Simulation summary

According to r2SCAN + spin-orbit coupling, SnAlAgSe4 (space group I-4, No. 82) has an undoped electrical conductivity over relaxation time at 900 K of 0.00062 ×10¹⁸ per Ω m s.
According to r2SCAN + spin-orbit coupling, VIn3O7 (space group Cmcm, No. 63) has an undoped electrical conductivity over relaxation time at 900 K of 0.00029 ×10¹⁸ per Ω m s.
According to r2SCAN + spin-orbit coupling, ScSbSe3 (space group R3m) (remark: The undoped crystal's own electrons and holes change the coefficient by 10 μV/K or more up to 10¹⁸ per cm³ at 900 K, and the second set's often at heavier doping and lower temperature too. Those values hang on the gap, and on giving electrons and holes the same relaxation time. r2SCAN usually makes a gap too narrow. HSE06 gives these bands a gap of 0.98 eV) has an undoped electrical conductivity over relaxation time at 600 K of 0.0014 ×10¹⁸ per Ω m s and an undoped electrical conductivity over relaxation time at 900 K of 0.038 ×10¹⁸ per Ω m s.
At the HSE06 + spin-orbit coupling level, Cd2Si2AsP3 (space group C2, No. 5) shows an undoped electrical conductivity over relaxation time at 900 K of 3.4e-05 ×10¹⁸ per Ω m s.
At the r2SCAN + spin-orbit coupling level, SrP3 (space group C2/m) (remark: The undoped crystal's own electrons and holes change the coefficient by 10 μV/K or more up to 10¹⁸ per cm³ at 600 K and up to 10¹⁹ at 900 K, and the second set's often at heavier doping and lower temperature too. Those values, of which some even have their sign reversed, hang on the gap, and on giving electrons and holes the same relaxation time. r2SCAN usually makes a gap too narrow. HSE06 gives these bands a gap of 0.96 eV) shows an undoped electrical conductivity over relaxation time at 300 K of 4e-05 ×10¹⁸ per Ω m s, an undoped electrical conductivity over relaxation time at 600 K of 0.031 ×10¹⁸ per Ω m s and an undoped electrical conductivity over relaxation time at 900 K of 0.36 ×10¹⁸ per Ω m s.
According to r2SCAN + spin-orbit coupling, RuSbP (space group Pmn21, No. 31) (remark: The undoped crystal's own electrons and holes change the coefficient by 10 μV/K or more up to 10¹⁸ per cm³ at 300 K, up to 10²⁰ at 600 K and up to 10²⁰ at 900 K, and the second set's often at heavier doping and lower temperature too. Those values hang on the gap, and on giving electrons and holes the same relaxation time. r2SCAN usually makes a gap too narrow. HSE06 gives these bands a gap of 0.61 eV) has an intrinsic σ/τ along c at 300 K of 0.026 ×10¹⁸ per Ω m s, an intrinsic σ/τ along c at 600 K of 0.68 ×10¹⁸ per Ω m s and an intrinsic σ/τ along c at 900 K of 2.6 ×10¹⁸ per Ω m s.
According to HSE06 + spin-orbit coupling, 4H-SnSe2 (space group P63mc) has an undoped electrical conductivity over relaxation time at 600 K of 0.00066 ×10¹⁸ per Ω m s and an undoped electrical conductivity over relaxation time at 900 K of 0.034 ×10¹⁸ per Ω m s.
According to HSE06 + spin-orbit coupling, Ca2Sb2O2Se3 (space group C2/m, No. 12) has an undoped electrical conductivity over relaxation time along the best-conducting direction at 300 K of 2e-05 ×10¹⁸ per Ω m s, an undoped electrical conductivity over relaxation time along the best-conducting direction at 600 K of 0.025 ×10¹⁸ per Ω m s, an undoped electrical conductivity over relaxation time along the best-conducting direction at 900 K of 0.36 ×10¹⁸ per Ω m s, an undoped σ/τ along the second-best conducting axis at 300 K of 8.2e-06 ×10¹⁸ per Ω m s, an undoped σ/τ along the second-best conducting axis at 600 K of 0.011 ×10¹⁸ per Ω m s and an undoped σ/τ along the second-best conducting axis at 900 K of 0.17 ×10¹⁸ per Ω m s.